Hg4SSe2Te (No. 25) by LDA -> conventional cell volume 229.0 Å³, number of formula units Z 1
Al3As2Sb (No. 71) by LDA -> volume of the conventional unit cell (Z = 2) 236.0 Å³
IrAu3 (No. 221) by HSE06 -> conventional cell volume (Z = 1) 66.13 Å³, volume per atom 16.53 Å³
Hg2(BF4)F3 (No. 166) by HSE06+D3 -> conventional cell volume (hexagonal axes, Z = 6) 934.2 Å³
Os2Si (No. 164) by r2SCAN+rVV10 -> conventional cell volume (Z = 1) 40.02 Å³, volume per atom 13.34 Å³
TlSe-type thallium indium disulfide by PBEsol -> volume of the unit cell 393.5 Å³, number of atoms in the cell 16
RbLiPr2S4 (No. 63) by r2SCAN+rVV10 -> cell volume 839.4 Å³, number of atoms in the cell 32
Zr8Sn (I4/mmm) by MACE-MPA-0 (machine-learned potential) -> cell volume 409.2 Å³, number of formula units Z 2, volume per atom 22.73 Å³
ZnAl2Se2S2 (No. 111) by MS1 -> unit cell volume 315.4 Å³, number of formula units Z 2
TaVO4 (No. 65) by HSE06 -> conventional cell volume (Z = 2) 132.7 Å³, volume per atom 11.06 Å³
Sr3MnHf2O9 (P-3m1) by r2SCAN+U -> conventional cell volume 192.4 Å³, number of formula units Z 1, volume per atom 12.83 Å³
ringwoodite (magnesium orthosilicate) by HSE06 -> volume of the conventional unit cell 523.6 Å³, number of atoms in the cell 56, volume per atom 9.350 Å³
Cu2GaAlO4 (C2/m) by PBE -> unit cell volume 173.6 Å³, number of formula units Z 2
Pd2PtNi12 (No. 12) by EAM (force field) -> volume of the conventional unit cell (30 atoms) 353.3 Å³, volume per atom 11.78 Å³
V4W4SnSi3 (No. 215) by r2SCAN -> unit-cell volume (12 atoms) 214.6 Å³
MgBi2Te4 (No. 166) by HSE06+D3(BJ) -> unit cell volume (hexagonal axes, 21 atoms) 634.7 Å³
CsH2N (P21/m) by HSE06 -> volume of the unit cell (Z = 2) 150.0 Å³
GeSb2SeTe3 (No. 8) by LDA -> unit cell volume (Z = 4) 795.8 Å³
AgMnO2 (P63/mmc) by PET-OMat-S (machine-learned potential) (remark: doubtful: it relaxed to a cell whose proportions differ from the given one's by over 8%) -> unit cell volume 104.1 Å³, number of formula units Z 2
ScSO (No. 8) by optB88-vdW -> cell volume V (Z = 4) 187.2 Å³, volume per atom 15.60 Å³
zinc-blende gallium bismuthide by SCAN -> cell volume V (Z = 4) 251.8 Å³
KLiP2O6 (No. 15) by r2SCAN -> cell volume V 2242 Å³, number of atoms in the cell 160
rock-salt LaSe (Fm-3m) by PBEsol -> unit-cell volume 218.0 Å³, number of atoms in the cell 8, volume per atom 27.25 Å³
Ta2WC3 (No. 12) by PBEsol -> conventional cell volume 256.7 Å³, number of atoms in the cell 24, volume per atom 10.69 Å³